First-principles data

We ran r²SCAN on Ba4Th3PuN8 (R-3m) and found that its number of electrons in occupied 6d states per Pu atom is 1.7, its mean energy of the filled plutonium 6d states measured from the Fermi level is -2.23 eV, its number of electrons in occupied 5f states per Pu atom is 4.9, its mean energy of the filled plutonium 5f states measured from the Fermi level is -1.26 eV, its number of electrons in occupied 2p states per N atom is 4.2 and its mean energy of the filled nitrogen 2p states measured from the Fermi level is -1.78 eV.
When Mo2N3 (Cm) is calculated with r²SCAN, the number of electrons in occupied 4d states per Mo atom is 4.1, the mean energy of the filled molybdenum 4d states measured from the Fermi level is -4.52 eV, the number of electrons in occupied 2p states per N atom is 3.9 and the mean energy of the filled nitrogen 2p states measured from the Fermi level is -4.61 eV.
We ran r²SCAN on BaCu2Ga (P63/mmc) and found that its number of electrons in occupied 4p states per Ga atom is 3.2 and its mean energy of the filled gallium 4p states measured from the Fermi level is -2.38 eV.
We ran r²SCAN on YbAg (Pnma) and found that its number of electrons in occupied 5d states per Yb atom is 1.7, its mean energy of the filled ytterbium 5d states measured from the Fermi level is -2.32 eV, its number of electrons in occupied 4f states per Yb atom is 13.8, its mean energy of the filled ytterbium 4f states measured from the Fermi level is -0.31 eV, its number of electrons in occupied 4d states per Ag atom is 9.8 and its mean energy of the filled silver 4d states measured from the Fermi level is -5.33 eV.